CaAgBi (P63mc) by r2SCAN+rVV10 -> volumetric mass density 7.57 g cm⁻³, E_compound − E_competing phases -25 meV/atom, atomisation energy per atom 3.29 eV atom⁻¹, electronic DOS g(EF) 0.00 per eV per atom
zinc-blende AlP (F-43m) by PET-MAD-S 1.6+D3(BJ) (machine-learned potential) -> mean κ_lat (T = 300 K) 121.7 W/m·K, average lattice thermal conductivity of the isotopically pure crystal at 300 K 121.7 W/m·K [expt.: thermal conductivity = 90 W/(m K) (zincblende, 298 K)]